Simulation summary

orthorhombic ordered Hf₀.₅Ti₀.₅N (Pmma) by HSE (remark: doubtful: it includes the strain energy of another functional's geometry) => energy of formation -1.70 eV per atom
tetragonal Ca₂ZnNSb (P4/mmm) by vdW-DF3-opt2 => energy of formation -0.86 eV per atom
YMg2Al6 (P6/mmm) by r²SCAN => energy of formation -0.13 eV per atom
tetragonal V₂NbGa₂ (P4/mbm) by SCAN+rVV10 (remark: doubtful: it includes the strain energy of another functional's geometry) => energy of formation -0.30 eV per atom
LiCuP3O9 (P212121) by r²SCAN => energy of formation -2.16 eV per atom
ScAg2Zn (P4mm) by r²SCAN => energy of formation -0.18 eV per atom
tetragonal BaPdF₄ (I4/mcm) by r²SCAN => energy of formation -2.82 eV per atom
monoclinic ordered WSnTe₂.₅Se₁.₅ (Pm) by optB88-vdW => energy of formation -0.08 eV per atom